## Rh2Sn3Pb [Fmm2]
PET-OMat-S (machine-learned potential) results
G_Hill: 39.81 GPa
Young's modulus (Voigt–Reuss–Hill average): 105.3 GPa
ν_H: 0.322
polycrystalline longitudinal elastic wave velocity v_l: 3.856 km/s
polycrystalline shear wave velocity: 1.976 km/s
elastic Debye temperature θ_D: 239.3 K

## beta-InSe, initialized in the P63/mmc phase
PET-MAD-S 1.6+D3(BJ) (machine-learned potential) results
G_Hill: 14.93 GPa
Young's modulus (Voigt–Reuss–Hill average): 38.18 GPa
elastic stiffness c11: 68.04 GPa
elastic stiffness c12: 22.73 GPa
elastic stiffness c13: 11.96 GPa
elastic stiffness c33: 40.56 GPa

## MgHgZn₂S₃Se [Cm, No. 8]
PET-OMat-S (machine-learned potential) results
G_Hill: 22.28 GPa
Young's modulus (Voigt–Reuss–Hill average): 59.13 GPa
ν_H: 0.327
polycrystalline longitudinal elastic wave velocity v_l: 4.289 km/s
polycrystalline shear wave velocity: 2.175 km/s
elastic Debye temperature θ_D: 253.8 K

## Fr2ZnH4 [I4/mmm]
SOGGA results
G_Hill: 14.82 GPa
Young's modulus (Voigt–Reuss–Hill average): 34.62 GPa
elastic stiffness c11: 40.58 GPa
elastic stiffness c12: 11.43 GPa
elastic stiffness c13: 7.38 GPa

## MgCoSb (magnesium cobalt antimonide) [F-43m, No. 216]
PET-OMat-S (machine-learned potential) results
G_Hill: 42.12 GPa
Young's modulus (Voigt–Reuss–Hill average): 108.8 GPa
elastic stiffness c11: 144.5 GPa
elastic stiffness c12: 58.18 GPa
elastic stiffness c44: 41.46 GPa
ν_H: 0.291

## Ru-Ir-Co compound Ru₂Ir₉Co [P4/mmm, No. 123]
PET-OMat-S (machine-learned potential) results
G_Hill: 204.5 GPa
Young's modulus (Voigt–Reuss–Hill average): 501.7 GPa
elastic stiffness c11: 514.7 GPa
elastic stiffness c12: 200.5 GPa
elastic stiffness c13: 202.4 GPa
elastic stiffness c33: 510.8 GPa

## Mg2AgAlTe4 [I-42m]
PET-OMAD-S (machine-learned potential) results
G_Hill: 14.49 GPa
Young's modulus (Voigt–Reuss–Hill average): 38.77 GPa
elastic stiffness c11: 52.93 GPa
elastic stiffness c12: 33.72 GPa
elastic stiffness c13: 33.41 GPa
elastic stiffness c33: 51.62 GPa

## Mg₃BN₃ [P4/mmm, No. 123]
r2SCAN meta-GGA results
G_Hill: 58.82 GPa
Young's modulus (Voigt–Reuss–Hill average): 152.8 GPa
elastic stiffness c11: 300.2 GPa
elastic stiffness c12: 17.68 GPa
elastic stiffness c13: 53.19 GPa

## ordered Hg₀.₆Zn₀.₄Te [I-4m2, No. 119]
Stillinger-Weber (force field) results
G_Hill: 16.18 GPa
Young's modulus (Voigt–Reuss–Hill average): 43.46 GPa
elastic stiffness c11: 73.96 GPa
elastic stiffness c12: 30.03 GPa
elastic stiffness c13: 36.69 GPa
elastic stiffness c33: 61.96 GPa

## Fe8Co3Ni [C2/m]
MEAM (force field) results
G_Hill: 74.36 GPa
Young's modulus (Voigt–Reuss–Hill average): 198.0 GPa
Γ-point frequency of the computational cell's topmost phonon branch: 299.9 cm-1
ν_H: 0.331
polycrystalline longitudinal elastic wave velocity v_l: 6.022 km/s
polycrystalline shear wave velocity: 3.027 km/s

## V₂Nb₂C₃Si [P3m1, No. 156]
PET-OMat-S (machine-learned potential) results
G_Hill: 141.4 GPa
Young's modulus (Voigt–Reuss–Hill average): 351.9 GPa
elastic stiffness c11: 397.9 GPa
elastic stiffness c12: 130.4 GPa
elastic stiffness c13: 154.1 GPa
elastic stiffness c33: 388.6 GPa

## YbI₂ (ytterbium iodide) [Pnnm, No. 58]
r2SCAN meta-GGA results
remark: 4f levels left out
G_Hill: 11.33 GPa
Young's modulus (Voigt–Reuss–Hill average): 28.71 GPa
ν_H: 0.267
polycrystalline longitudinal elastic wave velocity v_l: 2.467 km/s
polycrystalline shear wave velocity: 1.391 km/s

## NiZnAs (nickel zinc arsenide) [P4/nmm, No. 129]
SevenNet-l3i5 (machine-learned potential) results
G_Hill: 17.83 GPa
Young's modulus (Voigt–Reuss–Hill average): 50.37 GPa
elastic stiffness c11: 127.2 GPa
elastic stiffness c12: 68.68 GPa
elastic stiffness c13: 76.35 GPa
elastic stiffness c33: 182.2 GPa

## Fe-Co-Pd compound Fe₁₀CoPd [P-1, No. 2]
PET-OMat-S (machine-learned potential) results
G_Hill: 72.91 GPa
Young's modulus (Voigt–Reuss–Hill average): 190.1 GPa
ν_H: 0.303
polycrystalline longitudinal elastic wave velocity v_l: 5.563 km/s
polycrystalline shear wave velocity: 2.955 km/s
elastic Debye temperature θ_D: 429.5 K

## Ba3Zn2NiO6 [C2]
DFT (PBEsol) results
G_Hill: 30.66 GPa
Young's modulus (Voigt–Reuss–Hill average): 82.82 GPa
Γ-point frequency of the computational cell's topmost phonon branch: 617.8 cm-1
highest spin magnetic moment among all atomic sites: 1.379 μB
mixing energy relative to BaZnO₂ and BaNiO₂ in the P3121 structure: 28.22 meV atom⁻¹
ν_H: 0.351

## Ni-Ag-Al compound Ni₃AgAl₄ [R3m, No. 160]
EAM (force field) results
G_Hill: 31.35 GPa
Young's modulus (Voigt–Reuss–Hill average): 83.42 GPa
elastic stiffness c11: 142.7 GPa
elastic stiffness c12: 71.18 GPa
elastic stiffness c13: 57.43 GPa
elastic stiffness c33: 98.91 GPa